With DFT (r2SCAN), we obtain for tetragonal Ni8As (I4/mmm) a cell volume of 194.6 Å³, a number of atoms in the cell of 18 and a volume per atom of 10.81 Å³.